r2SCAN with HSE06 band edges gives an O interstitial in tetragonal zircon bismuth vanadate (I41/amd) a number of unpaired electrons (q = +1) of 1, a number of unpaired electrons (q = 0) of 0.00 and a number of unpaired electrons (q = -2) of 0.00. HSE06 predicts that Li2DyIO6 (R-3) (remark: 4f levels left out) has a calculated band-gap energy of 4.90 eV. r2SCAN+SOC predicts that IrRh4Mn (Cmmm) has an orbital moment of Mn for a-axis magnetisation of 0.039 μB and a Mn orbital moment for magnetization along the b axis of 0.053 μB. r2SCAN gives SnSi7 (P3m1) ((0001) in-plane biaxial strain of +3.6%) a volume of 23.1 A^3/atom.